First-principles data

Task: estimate the r2SCAN+SOC result for p-type carriers in BeCu₂SiS₄ (space group I4̄2m, #121).
Answer: highest power factor over relaxation time (300 K) 9.8 ×10¹⁰ W/(m K² s), highest power factor over relaxation time (600 K) 35 ×10¹⁰ W/(m K² s) and highest power factor over relaxation time (900 K) 55 ×10¹⁰ W/(m K² s)